Calculated properties

Within r2SCAN+rVV10, C15 CaRh2 is found to have a formation energy per atom of -0.42 eV per atom.

tetragonal CsLuScCAs [P4mm] (superlattice with 1/1 periodicity) was studied in DFT-PBEsol, where its formation energy per atom equals -0.39 eV per atom.

tetragonal Be2PdS3 [P-4m2] was studied in HSEsol, where its formation energy per atom equals -1.01 eV per atom.

Within DFT-PBE, orthorhombic zinc germanium nitride [Pmn2_1] is found to have a formation energy per atom of -0.02 eV per atom.

rhombohedral copper(II) chloride [R-3m] was studied in PBE+D3(BJ), where its formation energy per atom equals -0.50 eV per atom. Experimentally, CuCl2 (C2/m) has a formation enthalpy of -52.3 kcal/mol (298 K).

rhombohedral ordered Sc0.5In0.5N [R3m] was studied in DFT-PBEsol, where its formation energy per atom equals -0.87 eV per atom.

tetragonal YCo2Ge2 [I4/mmm] was studied in DFT-r2SCAN, where its formation energy per atom equals -0.56 eV per atom.

Within DFT-r2SCAN, cubic KLaBiScO6 [F-43m] is found to have a formation energy per atom of -2.46 eV per atom.